BeHgSiGeAs4 (P2) (2 + 2 superlattice) was studied in HSE06, where its mean interatomic distance between silicon and its 4 nearest neighbouring atoms equals 2.376 angstrom and its mean interatomic distance between germanium and its 4 nearest neighbouring atoms equals 2.440 angstrom.